Within r²SCAN, tetragonal CuMn3Ra2As3Te in #129 is found to have a unit cell volume of 500.2 Å³, a number of formula units Z of 2 and a volume per atom of 25.01 Å³.

tetragonal Sc2AgNaTe4 in #123 was studied in AM05, where its unit cell volume (8 atoms) equals 208.3 Å³.